Simulation summary

[r²SCAN] γ-Cu3Sn (Fm-3m), neutral Cu vacancy, site 8c at 0.25 0.25 0.25, Cu-rich (remark: Another defect let the crystal relax to a form that is 14 meV per atom lower, so the crystal is unstable at 0 K, and these numbers are for the undistorted form): defect formation energy (no ionic relaxation) = -0.01 eV, net magnetic moment change Δμ = 0.0 Bohr magnetons
[r²SCAN] quartz-type boron orthophosphate (P3₁21, no. 152), neutral B monovacancy, B-rich: defect formation energy (no ionic relaxation) = 12.58 eV, net magnetic moment change Δμ = 3 Bohr magnetons
[r2SCAN+U] paramontroseite vanadium(IV) oxide (Pnma, no. 62), neutral O monovacancy, O-rich growth conditions, 4c site at fractional coordinates (0.47, 0.25, 0.71) (remark: Another defect let the crystal relax to a form that is 4 meV per atom lower, so the crystal may be unstable, though in a metal so small a gain may come from the sampling of k-points): defect formation energy (no ionic relaxation) = 4.30 eV, net magnetic moment change Δμ = 2 Bohr magnetons
[r²SCAN] orthorhombic Ge1 Si7 Ti4 (I2₁2₁2₁, no. 24), neutral Si monovacancy, 8d site (0.16, 0.25, 0.62), Si-rich conditions: defect formation energy (no ionic relaxation) = 2.41 eV, net magnetic moment change Δμ = 0.0 Bohr magnetons
[r²SCAN] tetragonal In9 Li2 Y5 (P4/nmm, no. 129), neutral In monovacancy, In-rich growth conditions, 2c site at fractional coordinates (0.25, 0.25, 0.88): defect formation energy (no ionic relaxation) = 1.32 eV
[r²SCAN] orthorhombic S1 Ta2 (Pbcm, no. 57), neutral Ta monovacancy, lattice site 8e, (x, y, z) = (0.1, 0.6, 0.59), at the Ta-rich chemical potential: defect formation energy (no ionic relaxation) = 2.84 eV, net magnetic moment change Δμ = 0.0 Bohr magnetons
[r²SCAN] hexagonal Bi1 Pd1 (P6₃/mmc, no. 194), neutral Pd monovacancy, Pd-rich: defect formation energy (no ionic relaxation) = 0.84 eV, net magnetic moment change Δμ = 0.0 Bohr magnetons
[r²SCAN] hexagonal C1 P2 V4 (P6̄2m, no. 189), neutral P monovacancy, Wyck. 1b, frac. coords. 0 0 0.5, P-rich environment: defect formation energy (no ionic relaxation) = 2.29 eV
[r²SCAN] trigonal F6 Mg1 Pd1 Zn1 (P3̄1c, no. 163), neutral Mg monovacancy, Mg-rich: defect formation energy (no ionic relaxation) = 11.67 eV, net magnetic moment change Δμ = 2 Bohr magnetons
[r²SCAN] rhombohedral Bi1 Cu1 F6 (R3̄, no. 148), neutral F monovacancy, F-rich: defect formation energy (no ionic relaxation) = 2.53 eV, net magnetic moment change Δμ = 1 Bohr magnetons
[r²SCAN] orthorhombic B4 Ti3 (Immm, no. 71), neutral B monovacancy, 4i, frac. coords. 0 0 0.44, μ_B at the B-rich limit: defect formation energy (no ionic relaxation) = 4.00 eV, net magnetic moment change Δμ = 0.0 Bohr magnetons
[r²SCAN] MgNi3B2 (P6422), neutral B vacancy, B-rich: defect formation energy (no ionic relaxation) = 1.97 eV, net magnetic moment change Δμ = 0.0 Bohr magnetons
[r²SCAN] Pd3S (Cmcm), neutral Pd vacancy, site 8g at 0.19 0.35 0.25, Pd-rich: defect formation energy (no ionic relaxation) = 0.60 eV, net magnetic moment change Δμ = 0.0 Bohr magnetons
[r²SCAN] monoclinic Ba1 P3 Pt2 (P2₁/c, no. 14), neutral Ba monovacancy, Ba-rich: defect formation energy (no ionic relaxation) = 4.74 eV, net magnetic moment change Δμ = 0.0 Bohr magnetons
[r²SCAN] tetragonal B4 C3 Ni4 Y3 (I4/mmm, no. 139), neutral C monovacancy, lattice site 4e, (x, y, z) = (0, 0, 0.2), at the C-rich chemical potential: defect formation energy (no ionic relaxation) = 1.28 eV, net magnetic moment change Δμ = 0.0 Bohr magnetons
[r²SCAN] tetragonal Fe6 Ga1 Si1 (P4/mmm, no. 123), neutral Si monovacancy, Si-rich (remark: ends as Fe on Si's site beside a vacancy of Fe): defect formation energy (no ionic relaxation) = 3.03 eV
[r²SCAN] Li2TaNbO6 (R3), neutral Nb vacancy, Nb-rich: defect formation energy (no ionic relaxation) = 19.77 eV, net magnetic moment change Δμ = 1 Bohr magnetons
[r²SCAN] β′-gadolinium molybdate, neutral O monovacancy, O-rich growth conditions, 4c site at fractional coordinates (0.16, 0.16, 0.43): defect formation energy (no ionic relaxation) = 5.46 eV, net magnetic moment change Δμ = 0.0 Bohr magnetons
[r²SCAN] tetragonal moly disilicide, neutral Mo monovacancy, Mo-rich: defect formation energy (no ionic relaxation) = 4.10 eV, net magnetic moment change Δμ = 0.0 Bohr magnetons
[r²SCAN] orthorhombic Ba3 C1 F7 O3 Sc1 (Cmcm, no. 63), neutral Ba monovacancy, Ba-rich growth conditions, 4c site at fractional coordinates (0, 0.09, 0.25): defect formation energy (no ionic relaxation) = 13.23 eV
[r²SCAN] CuAu-ordered copper indium disulfide, neutral In monovacancy, In-rich: defect formation energy (no ionic relaxation) = 3.63 eV
[r²SCAN] BaErAgS3 (C2/m), neutral S vacancy, site 2d at 0 0.5 0.5, S-rich: defect formation energy (no ionic relaxation) = 3.91 eV, net magnetic moment change without the 4f contribution = 0.0 Bohr magnetons
[r²SCAN] orthorhombic LaScO3 (Pnma), neutral Sc vacancy, Sc-rich: defect formation energy (no ionic relaxation) = 15.53 eV, net magnetic moment change Δμ = 1 Bohr magnetons
[r²SCAN] A15 V₃Au, neutral Au monovacancy, Au-rich (remark: ends as V on Au's site beside a vacancy of V): defect formation energy (no ionic relaxation) = 3.71 eV, net magnetic moment change Δμ = 1.3 Bohr magnetons
[r²SCAN] orthorhombic La3 Nb1 O7 (Cmcm, no. 63), neutral Nb monovacancy, Nb-rich: defect formation energy (no ionic relaxation) = 18.83 eV, net magnetic moment change Δμ = 1 Bohr magnetons